First-principles data

| formula | symmetry | system | theory | remark | result |
|---|---|---|---|---|---|
| Mg2C | Fm-3m | - | DFT (r2SCAN) | - | calculated smallest direct gap 1.957 eV |
| Nb5B6 (021) surface | Cmmm, orthorhombic | outermost layer a half-occupied layer of Nb, subsurface Nb, Nb, Nb and Nb | DFT (r2SCAN) | - | work function 3.91 eV |
| F-43m AlP(100) on an I-42d ZnSiAs2(100) substrate, fit 3 | - | - | r²SCAN+rVV10 | not checked against measurements | valence offset (film less substrate) -0.93 eV; conduction offset (film less substrate) -0.38 eV |
| Y2MgZn16 | R3m, rhombohedral | - | DFT (r2SCAN) | - | elastic constant (C11) 175 GPa; elastic constant (C12) 52.3 GPa; elastic constant (C13) 46.0 GPa; elastic constant (C33) 179 GPa; elastic constant (C44) 55.7 GPa; elastic constant (C14) -5.3 GPa |
| Pt8In | I4/mmm, tetragonal | - | DFT (r2SCAN) | - | bulk modulus 249 GPa |
| CsGaUI6 | P-31c, trigonal | - | r²SCAN+U | - | energy above hull 117 meV/atom; density 4.13 g/cm³ |
| KCdAsBr6 | P312, trigonal | - | hybrid DFT (HSE06) | - | calculated band gap 3.80 eV |
| B6Sb | P-3m1 | - | DFT (r2SCAN) | - | density 3.49 g/cm³; energy above competing phases 131 meV/atom; cohesive energy 5.54 eV/atom |